Computed values

RhCa₂SbO₆ (P2₁/c, no. 14) / r2SCAN + SOC / valence-band spin splitting 0.00 meV / spin-splitting parameter α of the valence band 0.00 eV Å / conduction-band spin splitting 0.00 meV / conduction band spin splitting parameter αc 0.00 eV Å
C₁₆H₁₅NO₃ (P-1, no. 2) / r2SCAN+rVV10 / average electron effective mass 25.00 m₀
SrSiTeO₆ (P-6c2, no. 188), lattice fixed to that of BaSiTeO₆ / r2SCAN meta-GGA / avg. NN distance rNN 1.925 Å / average Sr-site bond length (6 nearest neighbors) 2.661 Å
AgCl (silver chloride) (P6₃mc, no. 186) / vdW-DF3-opt1 / softest optical mode frequency at q = 0 (negative if unstable) 25.37 1/cm